Simulation summary

Sc2HfNbC2N2 (Cmmm), dilute Cu solute / r2SCAN / heat of solution of Cu: 3.19 eV / heat of solution of Cu at saturation: 3.19 eV / change of volume by one atom of Cu: 9.6 Å³ / excess of the heat at saturation over that from the element: 0.00 eV
hafnium tungsten carbide HfW$_{2}$C$_{2}$ (R-3m), dilute solid solution of copper / r2SCAN / heat of solution of Cu: 2.08 eV / heat of solution of Cu at saturation: 2.08 eV / change of volume by one atom of Cu: -0.2 Å³ / excess of the heat at saturation over that from the element: 0.00 eV